DFT results

Gd₂TcGa₆ (Fm-3m)
functional: r²SCAN
L*: 76
a* (CIELAB colour): -4
b* (CIELAB color): 5
chroma in the CIE L*a*b* colour space: 6

RhPdSn (Pnma)
functional: r²SCAN
L*: 78
a* (CIELAB colour): -2
b* (CIELAB color): 6
chroma in the CIE L*a*b* colour space: 7

Mg₅ZrRh₆ (Cmmm)
functional: r²SCAN
L*: 79
a* (CIELAB colour): -1
b* (CIELAB color): 3
chroma in the CIE L*a*b* colour space: 3

La₄Pd₂Ag₅ (P2/m)
functional: r²SCAN
L*: 76
a* (CIELAB colour): 3
b* (CIELAB color): 7
chroma in the CIE L*a*b* colour space: 8

W₂Ru₅Ir (Amm2)
functional: r²SCAN
L*: 83
a* (CIELAB colour): 0.00
b* (CIELAB color): 0.00
chroma in the CIE L*a*b* colour space: 1

Mg₅GaSn₆ (Cmmm)
functional: r²SCAN
L*: 91
a* (CIELAB colour): 0.00
b* (CIELAB color): 1
chroma in the CIE L*a*b* colour space: 1

Sm2Cu2In (P4/mbm)
functional: r²SCAN
L*: 74
a* (CIELAB colour): 0.00
b* (CIELAB color): 1
chroma in the CIE L*a*b* colour space: 1

alpha-La
functional: r²SCAN
L*: 89
a* (CIELAB colour): -2
b* (CIELAB color): 2
chroma in the CIE L*a*b* colour space: 3

TaNiSi (P2₁/m)
functional: r²SCAN
L*: 76
a* (CIELAB colour): 1
b* (CIELAB color): 1
chroma in the CIE L*a*b* colour space: 1

D019 MgCd3 (P63/mmc)
functional: r²SCAN
L*: 95
a* (CIELAB colour): 0.00
b* (CIELAB color): -1
chroma in the CIE L*a*b* colour space: 1

Zr₄N₃ (I4/mmm)
functional: r²SCAN
L*: 78
a* (CIELAB colour): 4
b* (CIELAB color): 0.00
chroma in the CIE L*a*b* colour space: 4

VCrC (P3m1)
functional: r²SCAN
L*: 81
a* (CIELAB colour): -1
b* (CIELAB color): 2
chroma in the CIE L*a*b* colour space: 2

Zn₂Al₃ (C2/m)
functional: r²SCAN
L*: 96
a* (CIELAB colour): 0.00
b* (CIELAB color): 0.00
chroma in the CIE L*a*b* colour space: 1

SrCaAg (I4mm)
functional: r²SCAN
L*: 87
a* (CIELAB colour): 0.00
b* (CIELAB color): 19
chroma in the CIE L*a*b* colour space: 19

Ca3Pd2P4 (C2/m)
functional: r²SCAN
L*: 66
a* (CIELAB colour): 1
b* (CIELAB color): -5
chroma in the CIE L*a*b* colour space: 5

tetragonal Heusler Pt₂MnGa
functional: r²SCAN
L*: 77
a* (CIELAB colour): 1
b* (CIELAB color): 5
chroma in the CIE L*a*b* colour space: 5